Calculations on the (11-20) surface of lithium calcium cobalt oxide (LiCa3CoO6) (R-3c, #167) with the study of adsorption in HSE06+D4 (starting from r2SCAN's structures) yield a H adsorption energy (HSE06+D4) of -2.61 eV.